Calculated properties

harmonic phonons in HSE06 (with PBEsol+U's Born charges) predicts that WFeO4 (P-1) (element: O) has an upper edge divided by lower edge of the lowest-frequency gap in the HSE06 phonon spectrum (set to 1 without a gap) of 1.02, a HSE06 zero-point energy of 70.8 meV per atom, a S_vib (298 K, HSE06) of 114.6 J/(mol K), a HSE06 harmonic constant-volume heat capacity C_V at 298 K of 111.0 J/(mol K), an average O phonon frequency (HSE06) of 475 cm⁻¹ and an average O force constant calculated with the HSE06 hybrid functional of 260 N/m. In the lab, WFeO4 (ferberite, P2/c) shows a standard entropy of 131.8 J/(mol K) (298.15 K) and a heat capacity of 114.7 J/(mol K) (298.15 K).